Calculated properties

orthorhombic MoO3(100) covered by orthorhombic Bi2TeO6(010)
functional: r2SCAN+rVV10
interface separation energy: 0.37 J m-2
minimum interfacial distance: 2.73 Å
interface dipole (ID): 0.85 eV

Cmcm CaTi2O4(001) on R-3m KNdTe2(10-14)
functional: r2SCAN+rVV10
remark: this method failed a lab check: work of separation
interface separation energy: 1.22 J m-2

TiAl(101)/Ti2N(110) stack
functional: r2SCAN+rVV10
work of interfacial separation per unit area: 3.04 J m-2
work of adhesion (lesser of the work of separation and twice the metal surface energy): 3.04 J m-2
wetting angle θ: 61 deg
metal–substrate distance: 1.85 Å

tetragonal BaTe2(112) covered by cubic Ag(110)
functional: r2SCAN+rVV10
remark: this method failed a lab check: work of separation
interface separation energy: 1.03 J m-2

cubic CaO(100) covered by tetragonal Sn(100)
functional: r2SCAN+rVV10
remark: this method failed a lab check: work of separation
interface separation energy: 0.607 J m-2

tetragonal MgGeAs2(001) covered by rhombohedral GeTe(11-20)
functional: r2SCAN+rVV10
interface separation energy: 0.89 J m-2
minimum interfacial distance: 2.48 Å
interface dipole (ID): 0.00 eV

cubic CdS(110) covered by tetragonal GeO2(110)
functional: r2SCAN+rVV10
interface separation energy: 0.41 J m-2
minimum interfacial distance: 2.36 Å
interface dipole (ID): 0.37 eV

rhombohedral Sr3V2O8(0001) covered by orthorhombic PtF4(100)
functional: r2SCAN+rVV10
interface separation energy: 1.26 J m-2
minimum interfacial distance: 2.06 Å
interface dipole (ID): 5.93 eV

F-43m NiMnSb(110) on Fm-3m Co2MnGe(110)
functional: r2SCAN+rVV10
interface separation energy: 3.67 J m-2
minimum interfacial distance: 2.46 Å
contact potential Vc: -0.15 eV

cubic Ba2MgWO6(100) covered by cubic Fe(100)
functional: r2SCAN+rVV10
remark: this method failed a lab check: work of separation
interface separation energy: 2.86 J m-2

tetragonal FePt(101) covered by cubic PtIn2(111)
functional: r2SCAN+rVV10
interface separation energy: 2.37 J m-2
minimum interfacial distance: 2.71 Å
contact potential Vc: -0.643 eV

P-6m2 TaN(11-20) on Cm ScAl3N4(010) [wurtzite (11-20)], fit 2
functional: r2SCAN+rVV10
remark: this method failed a lab check: work of separation
interface separation energy: 3.19 J m-2

orthorhombic Cu2ZnSiS4(110) covered by orthorhombic SiSe2(100)
functional: r2SCAN+rVV10
interface separation energy: 0.31 J m-2
minimum interfacial distance: 2.59 Å
interface dipole (ID): -0.33 eV

hexagonal SrAs(10-10) covered by tetragonal Ba2ZnN2(001)
functional: r2SCAN+rVV10
interface separation energy: 0.78 J m-2
minimum interfacial distance: 2.51 Å
interface dipole (ID): -0.70 eV

P63/mmc WSe2(0001) on P4mm PbTiO3(100)
functional: r2SCAN+rVV10
interface separation energy: 0.49 J m-2
minimum interfacial distance: 2.97 Å
interface dipole (ID): -0.20 eV

rhombohedral InSe(0001) covered by SiO2(001) [P41212]
functional: r2SCAN+rVV10
interface separation energy: 0.64 J m-2
minimum interfacial distance: 2.09 Å
interface dipole (ID): 2.40 eV